Computed values

Within OFR2, cubic Be5Co (space group F-43m) is found to have a volume of the conventional unit cell (Z = 4) of 192.1 Å³.
Within PBEsol0, CsNa2Cl3 (space group P-3m1) is found to have a volume of the conventional unit cell (Z = 1) of 162.2 Å³.
tetragonal CoPtCu (space group I4mm) was studied in EAM (force field), where its volume of the conventional unit cell equals 73.53 Å³ and its number of atoms in the cell equals 6.
orthorhombic KTl2Sb (space group Cmcm) was studied in r²SCAN+rVV10, where its volume of the conventional unit cell equals 539.4 Å³ and its number of atoms in the cell equals 16.
monoclinic Sr2CuO2(OH)2 (space group C2/m) was studied in r²SCAN, where its volume of the conventional unit cell equals 495.7 Å³, its number of atoms in the cell equals 36 and its volume per atom equals 13.77 Å³.
Within SevenNet-0+D3(BJ) (machine-learned potential), hexagonal InGaS2 (space group P63mc) is found to have a volume of the conventional unit cell of 191.7 Å³ and a number of formula units Z of 2.
Within r²SCAN, orthorhombic Mg5Rh6In (space group Immm) is found to have a volume of the conventional unit cell of 361.2 Å³ and a number of formula units Z of 2.
BaWCu2 (space group Pmmn) was studied in r²SCAN, where its volume of the conventional unit cell (Z = 12) equals 1119 Å³.
CuCd(SeO3)2 (space group P21/c) was studied in AM05, where its volume of the conventional unit cell equals 618.0 Å³ and its number of formula units Z equals 4.
Within GGA-PBE, cubic GeTe (space group Fm-3m) is found to have a volume of the conventional unit cell (Z = 4) of 217.6 Å³ and a volume per atom of 27.19 Å³.
Within HSE, cubic Rb2PdAuF6 (space group Fm-3m) is found to have a volume of the conventional unit cell of 689.4 Å³ and a number of atoms in the cell of 40.
Within vdW-DF-cx, trigonal In5GaAs2Sb4 (space group P3m1) is found to have a volume of the conventional unit cell of 382.4 Å³ and a number of atoms in the cell of 12.
trigonal NbCrMo2C2N2 (space group P-3m1) was studied in r²SCAN, where its volume of the conventional unit cell equals 159.8 Å³ and its number of atoms in the cell equals 16.
monoclinic Ru2TiMoSi4 (space group Pm) was studied in MACE-MPA-0 (machine-learned potential), where its volume of the conventional unit cell (8 atoms) equals 108.5 Å³ and its volume per atom equals 13.56 Å³.
Within r²SCAN, trigonal PbHgBe2Te4 (space group P3m1) is found to have a volume of the conventional unit cell (8 atoms) of 242.2 Å³.
CaAc2O4 (space group I4/mmm) was studied in SevenNet-0 (machine-learned potential), where its volume of the conventional unit cell (14 atoms) equals 242.9 Å³ and its volume per atom equals 17.35 Å³.